1. NaNbSeS (P63mc): r²SCAN average on-site harmonic force constant for sodium 45 N/m, average on-site harmonic force constant for niobium 281 N/m, average on-site harmonic force constant for selenium 166 N/m, average on-site harmonic force constant for sulfur 162 N/m
2. Bi6O8S (R-3): r²SCAN average on-site harmonic force constant for bismuth 205 N/m, average on-site harmonic force constant for oxygen 152 N/m, average on-site harmonic force constant for sulfur 58 N/m
3. BaZn (Pm-3m): r²SCAN average on-site harmonic force constant for barium 37 N/m, average on-site harmonic force constant for zinc 22 N/m
4. hexagonal lanthanum orthophosphate: r²SCAN average on-site harmonic force constant for lanthanum 194 N/m, average on-site harmonic force constant for phosphorus 1015 N/m, average on-site harmonic force constant for oxygen 324 N/m
5. Mg2ScCr3Se8 (R-3m): r²SCAN average on-site harmonic force constant for magnesium 95 N/m, average on-site harmonic force constant for scandium 126 N/m, average on-site harmonic force constant for chromium 154 N/m, average on-site harmonic force constant for selenium 123 N/m
6. orthorhombic Ti3Sn: r²SCAN average on-site harmonic force constant for titanium 112 N/m, average on-site harmonic force constant for tin 155 N/m
7. HfMoSi (Pnma): r²SCAN average on-site harmonic force constant for hafnium 192 N/m, average on-site harmonic force constant for molybdenum 259 N/m, average on-site harmonic force constant for silicon 215 N/m
8. NaHg2O2I (P6222): r²SCAN average on-site harmonic force constant for sodium 35 N/m, average on-site harmonic force constant for mercury 206 N/m, average on-site harmonic force constant for oxygen 179 N/m, average on-site harmonic force constant for iodine 36 N/m
9. Sc3Te2S2 (C2/m): r²SCAN average on-site harmonic force constant for scandium 99 N/m, average on-site harmonic force constant for tellurium 108 N/m, average on-site harmonic force constant for sulfur 114 N/m
10. orthorhombic indium vanadate: r²SCAN average on-site harmonic force constant for indium 247 N/m, average on-site harmonic force constant for vanadium 798 N/m, average on-site harmonic force constant for oxygen 250 N/m
11. KSnPS4 (P21/c): r²SCAN average on-site harmonic force constant for potassium 19 N/m, average on-site harmonic force constant for tin 70 N/m, average on-site harmonic force constant for phosphorus 365 N/m, average on-site harmonic force constant for sulfur 134 N/m
12. L21 Pd2MnAl: r²SCAN average on-site harmonic force constant for palladium 100 N/m, average on-site harmonic force constant for manganese 137 N/m, average on-site harmonic force constant for aluminum 97 N/m
13. TiTaO4 (I4_1md): r²SCAN+U average on-site harmonic force constant for titanium 248 N/m, average on-site harmonic force constant for tantalum 435 N/m, average on-site harmonic force constant for oxygen 218 N/m
14. half-Heusler YNiBi (F-43m): r²SCAN average on-site harmonic force constant for yttrium 128 N/m, average on-site harmonic force constant for nickel 81 N/m, average on-site harmonic force constant for bismuth 134 N/m
15. RbLuBeF6 (P2_1/m): r²SCAN average on-site harmonic force constant for rubidium 45 N/m, average on-site harmonic force constant for lutetium 281 N/m, average on-site harmonic force constant for beryllium 298 N/m, average on-site harmonic force constant for fluorine 131 N/m
16. AlPSeS3 (P1): r²SCAN average on-site harmonic force constant for aluminum 191 N/m, average on-site harmonic force constant for phosphorus 346 N/m, average on-site harmonic force constant for selenium 143 N/m, average on-site harmonic force constant for sulfur 162 N/m